Calculated properties

[r²SCAN+rVV10 with HSE06 band edges] Fm-3m Ag(100) on Pbca PdSe2(001) (remark: this method failed a lab check: a barrier's change between two metals on one substrate): Schottky barrier to the valence band = 0.425 eV
[r²SCAN with HSE06 band edges] crystalline AlTa electrode on amorphous Al₂O₃ (remark: a learned potential made the glass; doubtful): Schottky barrier to the valence band = 4.448 eV
[r²SCAN with HSE06 band edges] crystalline Nb₃Pb electrode on amorphous HfO₂, with 4.5 O/nm² at the interface (remark: a learned potential made the glass; doubtful): Schottky barrier to the valence band = 3.828 eV
[r²SCAN with HSE06 band edges] crystalline Hf electrode on amorphous ZrO₂, with 4.5 O/nm² at the interface (remark: a learned potential made the glass; doubtful): Schottky barrier to the valence band = 4.397 eV
[r²SCAN with HSE06 band edges] Ir3W on amorphous SiO2 (remark: a learned potential made the glass; doubtful): Schottky barrier to the valence band = 4.513 eV
[r²SCAN+rVV10 with HSE06 band edges] Cd(0001) (P6₃/mmc) on a MgSc₂S₄(100) (Fd3̄m) substrate (remark: this method failed a lab check: a barrier's change between two metals on one substrate): Schottky barrier to the valence band = 2.54 eV
[r²SCAN with HSE06 band edges] CaRu on amorphous Al2O3 (remark: a learned potential made the glass; doubtful): Schottky barrier to the valence band = 5.08 eV
[r²SCAN with HSE06 band edges] TcZr electrode on amorphous ZrO₂ (remark: a learned potential made the glass; doubtful): Schottky barrier to the valence band = 4.049 eV